Calculations on CuMnVO6 (P3, no. 143) with DFT-r2SCAN yield a cell volume V of 85.86 Å³, a number of formula units Z of 1 and a volume per atom of 9.540 Å³.
With HISS, we obtain for LaCr2SiGeC (P4mm, no. 99) (remark: doubtful) a cell volume V of 95.01 Å³ and a number of formula units Z of 1.
Calculations on C6H5O3PSn (Cc, no. 9) with r2SCAN+rVV10 yield a cell volume V of 734.7 Å³, a number of atoms in the cell of 64 and a volume per atom of 11.48 Å³.
With r2SCAN+D3(BJ), we obtain for NbMoS3Se (P1, no. 1) a cell volume V of 114.7 Å³, a number of formula units Z of 1 and a volume per atom of 19.11 Å³.
With DFT-r2SCAN, we obtain for Ba2CuCoN2 (Cmcm, no. 63) a cell volume V of 1010 Å³ and a number of formula units Z of 8.
With DFT-r2SCAN, we obtain for CaPdPO6 (P312) a cell volume V (9 atoms) of 102.6 Å³.
Calculations on Mg2CdZnO4 (P-42m, no. 111) with DFT-r2SCAN yield a cell volume V of 102.7 Å³, a number of formula units Z of 1 and a volume per atom of 12.83 Å³.
With r2SCAN+rVV10, we obtain for AuSbTe (C2/c, no. 15) a cell volume V (Z = 8) of 652.6 Å³ and a volume per atom of 27.19 Å³.
Calculations on CdZn5O6 (P3m1) with r2SCAN+rVV10 yield a cell volume V (Z = 1) of 148.1 Å³.
With r2SCAN+U+rVV10, we obtain for hexagonal CsCuCl3 (P6122, no. 178) a cell volume V (30 atoms) of 792.9 Å³.
Calculations on ZrNb5 (C2/m, no. 12) with DFT-PBEsol yield a cell volume V of 218.0 Å³ and a number of formula units Z of 2.
With DFT-PBEsol, we obtain for ordered Ge0.25Sn0.625Si0.125 (Cmm2, no. 35) a cell volume V of 502.1 Å³ and a number of atoms in the cell of 16.
With DFT-PBEsol, we obtain for ScCuIn (P-62m, no. 189) a cell volume V of 161.6 Å³ and a number of formula units Z of 3.
With r2SCAN+U, we obtain for ScCrV2O6 (Ibca, no. 73) a cell volume V (Z = 8) of 852.0 Å³.
With DFT-HSE06, we obtain for K2TeBr4I2 (I4/m, no. 87) a cell volume V of 701.2 Å³ and a number of atoms in the cell of 18.
Calculations on Ba2CdAs2 (Pmmn, no. 59) with DFT-r2SCAN yield a cell volume V (Z = 2) of 328.8 Å³ and a volume per atom of 32.88 Å³.